YFe₃ in R-3m by optB86b-vdW → unit cell volume (hexagonal axes) 525.6 Å³, number of formula units Z 9